Calculated properties

| compound | space group | method | cell volume V (16 atoms) [Å³] | volume per atom [Å³] |
|---|---|---|---|---|
| Li3SbS4 | I4/mmm | WC | 283.1 | 17.70 |